Calculated properties

When Ta7Ag6 [#166] is calculated with MACE-MPA-0 (machine-learned potential), the unit cell volume (hexagonal axes, Z = 3) is 689.2 Å³. When D022 TiAl3 [I4/mmm] is calculated with rev-vdW-DF2, the unit cell volume is 127.2 Å³ and the number of atoms in the cell is 8. We ran DFT-PBEsol on ilmenite-type magnesium metatitanate and found that its unit cell volume (hexagonal axes, Z = 6) is 306.0 Å³. We ran GFN1-xTB (tight binding) on Ga6AlP2As5 [#8] and found that its unit cell volume is 650.4 Å³ and its number of formula units Z is 2. We ran DFT (r2SCAN) on Fr2CuAgSO3 [#8] and found that its unit cell volume is 448.6 Å³ and its number of atoms in the cell is 16. We ran CHGNet 0.3.0 (machine-learned potential) on manganese monoxide [#166] (remark: doubtful) and found that its unit cell volume (hexagonal axes, Z = 3) is 68.26 Å³. When In3Al2AsSb4 [#160] is calculated with optB88-vdW, the unit cell volume (hexagonal axes) is 968.3 Å³, the number of formula units Z is 3 and the volume per atom is 32.28 Å³. We ran DFT (r2SCAN) on Sn2Bi2TeS4 [#8] and found that its unit cell volume (18 atoms) is 528.7 Å³. When CmO2 [Fm-3m] is calculated with DFT-PBEsol, the unit cell volume (12 atoms) is 153.3 Å³. We ran rVV10 on Ta2CSeS [#10] and found that its unit cell volume is 171.7 Å³ and its number of formula units Z is 2. When WMo2CoRu [#42] is calculated with DFT-PBEsol, the unit cell volume (20 atoms) is 281.5 Å³. When In3AlN3P [#156] is calculated with DFT (r2SCAN), the unit cell volume is 131.0 Å³, the number of formula units Z is 1 and the volume per atom is 16.37 Å³. When Ni10SiGe [#2] is calculated with SevenNet-l3i5 (machine-learned potential), the unit cell volume is 131.8 Å³, the number of formula units Z is 1 and the volume per atom is 10.99 Å³. We ran hybrid DFT (HSE06) on ordered Mg0.25Cd0.25Hg0.5Te [#160] and found that its unit cell volume (hexagonal axes, 24 atoms) is 838.8 Å³. We ran PBE+D3(BJ) on La3YGe2I4 [#6] and found that its unit cell volume is 353.0 Å³ and its number of atoms in the cell is 10. When Cd2Sn2PSb3 [#5] is calculated with HISS, the unit cell volume is 506.4 Å³, the number of formula units Z is 2 and the volume per atom is 31.65 Å³.